Simulation summary

According to hybrid DFT (HSE06), sulfur at the oxygen position in corundum (Al2O3) (remark: further charges may be stable) has a (+2/+4) transition level above the valence band of 1.21 eV, a (+2/+4) transition level below the conduction band of 6.88 eV, a (0/+2) transition level above the valence band of 1.82 eV and a (0/+2) transition level below the conduction band of 6.27 eV.
At the r2SCAN with HSE06 band edges level, an Yb3Ge5/AlGaAs2(001) Schottky contact (remark: this method failed a lab check: a barrier's change between two contacts on one III–V crystal; this method failed a lab check: a barrier's change between two nitrides or other such compounds on Si or Ge) shows a Schottky barrier Φn of 0.586 eV and a Schottky barrier Φp of 1.15 eV.
According to HSE06 + spin-orbit coupling, Hf2N2S in P-3m1 has an undoped electrical conductivity over relaxation time at 900 K of 8e-05 ×10¹⁸ per Ω m s.
According to DFT (r2SCAN), Cu3AsS in P21/m has a resistivity × MFP, worst axis of 35.6 ×10⁻¹⁶ Ω m².
According to r2SCAN+rVV10, Sr3Bi2Se6 in R-3m has a ΔHf of -1.5 eV atom⁻¹.
At the r2SCAN+rVV10 level, Ra2OAtF in C2/m shows an energy above hull (E_hull) of 0.0 meV atom⁻¹, a density of 7.33 g/cm³ and an E_form (SOC) of -2.841 eV atom⁻¹.
At the r2SCAN + spin-orbit coupling level, Ta2PtSe7 in C2/m (remark: The undoped crystal's own electrons and holes change the coefficient by 10 μV/K or more up to 10²⁰ per cm³ at 300 K, up to 10²¹ at 600 K and up to 10²¹ at 900 K, and the second set's often at heavier doping and lower temperature too. Those values, of which some even have their sign reversed, hang on the overlap, and on giving electrons and holes the same relaxation time. r2SCAN can close a real gap. HSE06 gives these bands no gap) shows a σ3/τ (undoped, 300 K) of 3.1 ×10¹⁸ per Ω m s, a σ3/τ (undoped, 600 K) of 2.9 ×10¹⁸ per Ω m s and a σ3/τ (undoped, 900 K) of 2.7 ×10¹⁸ per Ω m s.
According to r2SCAN+U, SrGaWO5 in C2/c has an O 2p PDOS per atom integrated over occupied states of 5.0 and an occupied O 2p band centre relative to the VBM of -4.47 eV.
According to DFT (r2SCAN), CaAsP in Cc has an unsigned quadrupole coupling constant (QCC) of As of 214 MHz, a highest-frequency As NQR line of 110 MHz, an electric field gradient Vzz at P of -11.2 ×10²¹ V/m² and an asymmetry parameter of the electric field gradient at P of 0.51.
According to DFT (r2SCAN), MgCoIr in Imma has an electric field gradient Vzz at Mg of 0.94 ×10²¹ V/m², an asymmetry parameter of the electric field gradient at Mg of 0.11, an unsigned quadrupole coupling constant (QCC) of Mg of 4.54 MHz, a highest-frequency Mg NQR line of 1.36 MHz, an electric field gradient Vzz at Co of 4.38 ×10²¹ V/m² and an asymmetry parameter of the electric field gradient at Co of 0.92.
According to rev-vdW-DF2, MnPtSeS3 in Cm has a density of 6.383 g/cm³, an average nearest-neighbor distance of 2.366 angstrom, an a of 11.98 angstrom, a unit cell dimension b of 3.512 angstrom, a c-axis lattice parameter of 6.078 angstrom and a lattice parameter β (conventional cell) of 120.1 deg.
According to DFT-PBEsol, a (10-10)-oriented surface of CaAg2Ga in R-3m (7.8 Å thick layer) has a density of electronic states g(E) within roughly 0.2 eV on either side of the Fermi level of 0.579 states/eV per atom.
As measured, ZnS (β, zincblende, F-43m) has a band gap of 3.84 eV. According to hybrid DFT (HSE06), 54R-ZnS in R3m has a theoretical Eg of 3.4 eV.
According to DFT (r2SCAN), the (001) surface of Ba6Ge5N2 in Pmmn (ending in 2 Ba over Ge) has a half the trace of the surface stress tensor (tensile positive) of 0.8 N/m.
According to r2SCAN+rVV10, Hg2SiF5 in Cm (remark: metallic, and in good metals electrons carry most of the heat) has a bulk modulus divided by modulus of rigidity of 3.58, a longitudinal wave velocity of 2.23 km s⁻¹, a transverse sound velocity of 1.01 km s⁻¹, a Debye-averaged speed of sound of 1.13 km s⁻¹, a θ_Debye of 130 K and a minimal lattice thermal conductivity (k_min) of 0.35 W/mK.
According to DFT (r2SCAN), Ta2FeSi2 in C2/m has an unscreened plasma frequency of 1.86 eV, a r.m.s. Fermi speed of 2.09 ×10⁵ m/s, a resistivity–mean free path product (ρλ) of 32.5 ×10⁻¹⁶ Ω m², a minimum plasma frequency of 1.65 eV, a maximum plasma frequency of 2.13 eV and a product of resistivity and electron mean free path along the most favourable axis of 26.2 ×10⁻¹⁶ Ω m².
At the r2SCAN + spin-orbit coupling level, holes in Zn2GeO4 in P4122 shows a (S²σ/τ)_max at T = 300 K of 28 ×10¹⁰ W/(m K² s), a (S²σ/τ)_max at T = 600 K of 46 ×10¹⁰ W/(m K² s) and a (S²σ/τ)_max at T = 900 K of 48 ×10¹⁰ W/(m K² s).
According to r2SCAN+rVV10, C12H15ClN2OS in P-1 has an unsigned quadrupole coupling constant (QCC) of S of 34.4 MHz, a highest-frequency S NQR line of 19.3 MHz, an electric field gradient Vzz at Cl of 34.8 ×10²¹ V/m², an asymmetry parameter of the electric field gradient at Cl of 0.14, an unsigned quadrupole coupling constant (QCC) of Cl of 68.8 MHz and a highest-frequency Cl NQR line of 34.5 MHz.
At the DFT (r2SCAN) level, HfFe6Ge6 in P6/mmm shows a square root of the c-axis mean-square displacement (MSD) of Hf at 298 K of 0.070 angstrom, a square root of the mean-square displacement (MSD) of Hf along an axis normal to c at 298 K of 0.065 angstrom, a square root of the c-axis mean-square displacement (MSD) of Fe at 298 K of 0.063 angstrom, a square root of the mean-square displacement (MSD) of Fe along an axis normal to c at 298 K of 0.065 angstrom, a square root of the c-axis mean-square displacement (MSD) of Ge at 298 K of 0.062 angstrom and a square root of the mean-square displacement (MSD) of Ge along an axis normal to c at 298 K of 0.077 angstrom.
According to DFT (r2SCAN), La2AuC2 in C2/c has a Re εr at 633 nm wavelength of -2.3 and an imaginary part of the dielectric constant at a wavelength of 633 nm of 11.
At the DFT (r2SCAN) level, Ba2MgZn in P4/mmm shows an unsigned quadrupole coupling constant (QCC) of Mg of 1.14 MHz, a highest-frequency Mg NQR line of 0.341 MHz, an electric field gradient Vzz at Zn of 0.78 ×10²¹ V/m², an asymmetry parameter of the electric field gradient at Zn of 0.00, an unsigned quadrupole coupling constant (QCC) of Zn of 2.30 MHz and a highest-frequency Zn NQR line of 0.691 MHz.
According to HSEsol, a (100)-oriented surface of Li2TlMnBr6 in P-1 (20.8 Å thick layer) (remark: doubtful: the cells may differ in a second way, such as a distortion that only some of them made, so their differences needn't come from the stated change) has a theoretical Eg of 0.5 eV.
At the DFT (r2SCAN) level, HoCo4B in P6/mmm shows a B0 of 171 GPa.
At the r2SCAN + spin-orbit coupling level, Na3LaP2 in P-3m1 shows a SOC-induced valence-band spin splitting of 0.00 meV, a valence-band spin-splitting coefficient α of 0.00 eV Å, a spin splitting ΔCB of 0.00 meV and a conduction-band spin-splitting coefficient α of 0.00 eV Å.
According to DFT (r2SCAN), Ti2PdAu6 in C2/m has an unsigned on-site spin magnetic moment (Ti, w/ SOC) of 0.64 Bohr magnetons.
According to DFT (r2SCAN), a neutral iridium vacancy defect (site 1 of 3) in RuIr5 in Cmmm (36-atom supercell) has a density of electronic states g(E) within roughly 0.4 eV on either side of the Fermi level of 0.922 states/eV per atom.
At the r2SCAN+rVV10 level, CsTlMgBr6 in P312 shows an electric field gradient Vzz at Mg of -0.068 ×10²¹ V/m², an asymmetry parameter of the electric field gradient at Mg of 0.00, an unsigned quadrupole coupling constant (QCC) of Mg of 0.325 MHz, a highest-frequency Mg NQR line of 0.097 MHz, an electric field gradient Vzz at Br of 24.2 ×10²¹ V/m² and an asymmetry parameter of the electric field gradient at Br of 0.74.
At the r2SCAN and r2SCAN+rVV10 level, TeSe2O6 in R3 shows a max. electronic part of the linear EO coefficient r of 0.70 pm/V.
At the DFT (r2SCAN) level, Ca2Pd4Al3 in Cmce shows a hyperbolic bandwidth of 0.00 eV and an average imaginary part of the interband relative permittivity (800–2500 nm) of 48.
According to r2SCAN+U, KPbCr2F9 in Pnma has a magnetic moment of 0.0 Bohr magnetons per atom.
According to DFT (r2SCAN), KSr4(BO3)3 in Ama2 has a total (electronic + ionic) dielectric constant of 10.
According to DFT (r2SCAN), CuRh(SO4)2 in C2/m has a Cu 3d contribution to N(EF) in states per eV per Cu atom of 0.64, a Rh 4d contribution to N(EF) in states per eV per Rh atom of 0.15, a S 3p contribution to N(EF) in states per eV per S atom of 0.007 and an O 2p contribution to N(EF) in states per eV per O atom of 0.018.